Simulation summary

Q: What does r²SCAN+U ΔSCF, scaled to measurement give for SrCa(O2)2 [C2, #5]?
A: The predicted lowest Ce³⁺ 4f → 5d excitation energy is 3.11 eV.

Task: estimate the r²SCAN+rVV10 result for C8H4K2O4 [P2_1/c, #14].
Answer: electron effective mass 6.90 m_0

Q: What does HSE06 give for Li2TlNbS4 [I-42m, #121]?
A: The calculated E_gap is 2.4 eV.

Q: What does r2SCAN give for V6RhSn [Pm-3]?
A: The G is 86.6 GPa, the E-modulus is 221 GPa, the Poisson's ratio (μ) is 0.27, the volumetric mass density is 7.68 g/cm^3, the B is 163 GPa and the universal anisotropy index A^U is 0.26.

Q: What does r2SCAN give for Ir2NiSi [I4/mcm, #140]?
A: The saturation magnetisation μ_0M_s is 0.12 T and the spin polarization of the density of states at the Fermi level is -16 %.

Q: What does r2SCAN give for Zn7P10 [Fdd2, #43]?
A: The P–P nearest-neighbor distance is 2.15 Å and the nearest-neighbour bond length d(Zn–P) is 2.35 Å.

Task: estimate the r2SCAN result for MoPt12In3 [P4/mmm, #123].
Answer: plasma energy 2.83 eV, rms Fermi velocity ⟨v_F²⟩^(1/2) 2.96 ×10⁵ m/s, λ × ρ_0 20.2 ×10⁻¹⁶ Ω m², lowest free-carrier plasma energy 2.05 eV, maximum plasma frequency 3.16 eV and electrical resistivity times electron mean free path (ρ·λ) for transport along the best axis 16.6 ×10⁻¹⁶ Ω m²

Q: What does r²SCAN+U give for Cs2CeCl5 [Pnma, #62]?
A: The saturation magnetisation μ_0M_s is 0.043 T.

Q: What does PET-OMat-S (machine-learned potential) give for Ti5Te4 [I4/m, #87] ((100)-plane biaxial strain: +0.8%)?
A: The total energy per atom referenced to zero strain is 0.658 meV atom⁻¹ and the mean in-plane normal stress in the tension-positive convention is 0.644 GPa.

Task: estimate the r²SCAN+rVV10 result for R-3m PdCoO2(0001) on Fd-3m LaRh2(111).
Answer: interfacial work of separation 4.30 J/m2, shortest film–substrate distance 2.03 Å and contact potential difference Φ(PdCoO2) − Φ(LaRh2) 4.91 eV

Q: What does HSE06 give for RbPuRuO6 [Imma]?
A: The calculated minimum direct band gap is 1.62 eV.

Task: estimate the r2SCAN result for MoCr2 [Fd-3m, #227].
Answer: unscreened Drude plasma frequency ħω_p 3.51 eV, energy of the lowest-lying plasmon 10.88 eV, fraction of incident sunlight absorbed by an opaque specimen 37 %, visible transmittance T_vis at a film thickness of 10 nm 11 % and average interband ε₂ between 800 and 2500 nm 51

Task: estimate the PBEsol result for TaW2Mo [Imm2, #44] (remark: doubtful: differences from other cells or methods may come from unequal k-meshes, smearings or other settings).
Answer: frequency of the lowest Γ-point optical mode (negative values denote imaginary frequencies) 151.3 cm-1

Q: What does r2SCAN give for ZrWMn [Imma, #74]?
A: The compression modulus is 170 GPa.

Q: What does r²SCAN+SOC give for holes in Bi3O4Cl [C2/c]?
A: The maximum PF/τ at 300 K is 7.5 ×10¹⁰ W/(m K² s), the maximum PF/τ at 600 K is 13 ×10¹⁰ W/(m K² s) and the maximum PF/τ at 900 K is 15 ×10¹⁰ W/(m K² s).

Q: What does r2SCAN give for Sr3MgSb2O9 [P-3m1, #164]?
A: The compression modulus is 145 GPa.

Task: estimate the r2SCAN result for the (120) facet of YBO2Te [Cmc2_1, #36] (outermost layer Te (out of YTe), subsurface O, B, Y (out of YTe) and O, from the bulk band edges).
Answer: surface EA 3.7 eV

Q: What does r²SCAN+U give for BiNi2BP2O10 [P2_1/m, #11]?
A: The elastic constant C44 is 62.2 GPa, the elastic constant C55 is 69.8 GPa, the elastic constant C66 is 64.1 GPa, the elastic constant C15 is -7.6 GPa, the elastic constant C25 is 20.5 GPa and the elastic constant C35 is 11.1 GPa.

Task: estimate the r2SCAN result for D1a WNi4.
Answer: V_zz(W) -2.02 ×10²¹ V/m², asymmetry parameter η of the W EFG tensor 0.00, V_zz(Ni) -1.65 ×10²¹ V/m², asymmetry parameter η of the Ni EFG tensor 0.65, magnitude of the Ni quadrupole coupling constant 6.46 MHz and max. NQR freq. (Ni) 3.45 MHz

Q: What does r2SCAN give for La3Bi13Ti12O48 [P1, #1]?
A: The electron effective mass at 2° from the a axis is 0.68 m_0 and the m_e* at 2° from the (010) plane normal is 0.76 m_0.

Q: What does r²SCAN+SOC give for NaCaLaF6 [P3, #143]?
A: The r2SCAN gap with SOC is 7.40 eV.

Q: What does TM give for MoNbPd4 [Pmmm, #47]?
A: The calculated E_gap is 0.0 eV.

Q: What does r2SCAN give for K3Sr2SbO6 [C2/m]?
A: The V_zz(Sr) is 10.8 ×10²¹ V/m², the asymmetry parameter η of the Sr EFG tensor is 0.04, the magnitude of the Sr quadrupole coupling constant is 79.5 MHz, the max. NQR freq. (Sr) is 13.3 MHz, the V_zz(Sb) is 1.10 ×10²¹ V/m² and the asymmetry parameter η of the Sb EFG tensor is 0.53.

Q: What does r2SCAN give for Zr3NbRu4 [Pmmm, #47]?
A: The average partial charge on zirconium by Bader partitioning is 1.55 e, the average partial charge on niobium by Bader partitioning is 1.10 e and the average partial charge on ruthenium by Bader partitioning is -1.44 e.

Task: estimate the r2SCAN result for Au5Cu3 [P4/mmm, #123].
Answer: DOS near E_F (about ±0.2 eV) 0.287 states/eV per atom

Task: estimate the r²SCAN+rVV10 result for Tl3PrDy2Te6 [C2/m, #12].
Answer: volume per atom 35 Å^3/atom

Task: estimate the r²SCAN+U shifted to the HSE06 gap result for Sr2FeInO5 [Cmc2_1, #36].
Answer: zero-frequency electronic refractive index 1.97, high-frequency relative permittivity 3.87, refractive index at a wavelength of 589 nm 2.02, long-wavelength Δn 0.042, Δn(589 nm) 0.044 and V-number 26

Task: estimate the r2SCAN result for Na3Np2VN6 [C2/m, #12].
Answer: atomisation energy per atom 4.76 eV per atom, volumetric mass density 7.13 g/cm^3 and formation energy per atom including spin-orbit coupling -1.024 eV per atom

Task: estimate the r²SCAN+D3(BJ) result for a neutral titanium vacancy (site 2 of 2) in TiSnS2Se2 [P3m1, #156] (48 atoms/cell) (remark: doubtful: the cell, or its vacuum, may be too small for this result).
Answer: mean outward NN displacement Δr around the defect 0.226 Å and largest displacement of a host atom 0.572 Å

Task: estimate the r²SCAN+SOC result for holes in Ru3Al2Si3 [P-1] (remark: The undoped crystal's own electrons and holes change the coefficient by 10 μV/K or more up to 10¹⁸ per cm³ at 300 K, up to 10¹⁹ at 600 K and up to 10²⁰ at 900 K, and the second set's often at heavier doping and lower temperature too. Those values hang on the gap, and on giving electrons and holes the same relaxation time. HSE06 gives these bands a gap of 0.60 eV).
Answer: maximum PF/τ at 300 K 5.2 ×10¹⁰ W/(m K² s), maximum PF/τ at 600 K 17 ×10¹⁰ W/(m K² s) and maximum PF/τ at 900 K 28 ×10¹⁰ W/(m K² s)

Task: estimate the r²SCAN+U+rVV10 result for CrVI4 [P-1, #2].
Answer: average Bader volume per Cr atom 13.7 Å³, average Bader volume per V atom 13.3 Å³ and average Bader volume per I atom 42.7 Å³

Task: estimate the r2SCAN result for Sr2BiIrO6 [R-3, #148].
Answer: electron effective mass 6.60 m_0